Calculated properties

- Be$_{2}$Cd$_{2}$Se$_{3}$Te (Pm): SG4 atomic volume 23 A^3/atom
- CuZrBr$_{6}$ (C2), neutral Zr vacancy (V$_{Zr}$), calculated in a cell of 32 atoms: PBEsol+DMFT largest lasting magnetic moment of any d shell in the paramagnetic regime 0.033 μ_B, largest unscreened (instantaneous) d-shell local moment 0.301 μ_B